Computed values

According to MACE-MPA-0 (machine-learned potential), Ag2HgSnS2Se2 (C2) has a cell volume of 436.5 Å³ and a number of atoms in the cell of 16.

According to PBE, N2 Nb1 Ti1 (P3m1, No. 156) has a unit-cell volume of 51.36 Å³ and a number of formula units Z of 1.

At the PBE level, Al3 C4 Zr2 (P6₃/mmc, No. 194) shows a volume of the unit cell (Z = 2) of 217.6 Å³ and a volume per atom of 12.09 Å³.

At the PBEsol level, C4 Ge3 Si1 (Pm, No. 6) shows a unit cell volume of 95.84 Å³ and a number of formula units Z of 1.